{"compound": "film of zinc silicon nitride (010) [Pna2₁] on distrontium silicide (100) [Pnma]", "method": "r²SCAN+rVV10 with HSE06 band edges", "VBO (ZnSiN₂ relative to Sr₂Si) [eV]": -2.06, "CBO (ZnSiN₂ relative to Sr₂Si) [eV]": 2.03}
{"compound": "film of zinc sulfide (110) [F-43m] on neodymium diselenide (100) [P2₁/c]", "method": "r²SCAN+rVV10 with HSE06 band edges", "remark": "4f levels left out", "VBO (ZnS relative to NdSe₂) [eV]": -0.880, "CBO (ZnS relative to NdSe₂) [eV]": 2.08}
{"compound": "film of lutetium oxide (110) [Ia-3] on gadolinium oxide (110) [Ia-3]", "method": "r²SCAN+rVV10 with HSE06 band edges", "remark": "4f levels left out", "VBO (Lu₂O₃ relative to Gd₂O₃) [eV]": -0.01, "CBO (Lu₂O₃ relative to Gd₂O₃) [eV]": 0.31}
{"compound": "film of bismuth oxyselenide (101) [I4/mmm] on calcium fluoride (111) [Fm-3m]", "method": "r²SCAN+rVV10 with HSE06 band edges", "VBO (Bi₂O₂Se relative to CaF₂) [eV]": 4.97}
{"compound": "film of AlGaN₂ (010) [Pmc2₁] [wurtzite (10-10)] on neodymium oxyselenide (01-11) [P-3m1]", "method": "r²SCAN+rVV10 with HSE06 band edges", "remark": "4f levels left out", "VBO (AlGaN₂ relative to Nd₂O₂Se) [eV]": -1.21, "CBO (AlGaN₂ relative to Nd₂O₂Se) [eV]": 0.20}
{"compound": "film of scandium(III) sulfide (111) [Fddd] on lithium hydride (100) [Fm-3m]", "method": "r²SCAN+rVV10 with HSE06 band edges", "VBO (Sc₂S₃ relative to LiH) [eV]": -0.877, "CBO (Sc₂S₃ relative to LiH) [eV]": -2.91}
{"compound": "Fm-3m CaTe(100) on Fm-3m NaBr(100)", "method": "r²SCAN+rVV10 with HSE06 band edges", "VBO (CaTe relative to NaBr) [eV]": 2.85, "CBO (CaTe relative to NaBr) [eV]": -0.46}
{"compound": "film of tin tungstate (010) [Pnna] on zinc hexafluorostannate (01-12) [R-3]", "method": "r²SCAN+rVV10 with HSE06 band edges", "VBO (SnWO₄ relative to ZnSnF₆) [eV]": 4.49, "CBO (SnWO₄ relative to ZnSnF₆) [eV]": -0.06}
{"compound": "Pm-3m Mg3NF3(100) on P4/nmm SrTiN2(001)", "method": "r²SCAN+rVV10 with HSE06 band edges", "VBO (Mg₃NF₃ relative to SrTiN₂) [eV]": -1.35, "CBO (Mg₃NF₃ relative to SrTiN₂) [eV]": 2.21}
{"compound": "film of gallium phosphide (100) [F-43m] on calcium pyrotantalate (100) [Fd-3m], coincidence cell 2", "method": "r²SCAN+rVV10 with HSE06 band edges", "VBO (GaP relative to Ca₂Ta₂O₇) [eV]": 1.19, "CBO (GaP relative to Ca₂Ta₂O₇) [eV]": -0.312}
{"compound": "film of germanium dioxide (10-11) [P3₁21] on zirconium germanate (001) [I4₁/a]", "method": "r²SCAN+rVV10 with HSE06 band edges", "VBO (GeO₂ relative to ZrGeO₄) [eV]": 0.16}
{"compound": "film of copper tantalum sulfide (110) [P-43m] on barium titanate (11-20) [R3m]", "method": "r²SCAN+rVV10 with HSE06 band edges", "VBO (Cu₃TaS₄ relative to BaTiO₃) [eV]": 2.40, "CBO (Cu₃TaS₄ relative to BaTiO₃) [eV]": 1.58}